{"formula": "Ba2B4Se13", "sg": "P21/c", "case": "As on Se's site, site 4e at 0.04 0.15 0.84", "xc": "HSE06", "donor level (0/+1) above Ev [eV]": 0.35, "donor level (0/+1) below Ec [eV]": 1.90, "acceptor level (-1/0) above Ev [eV]": 0.79, "acceptor level (-1/0) below Ec [eV]": 1.46}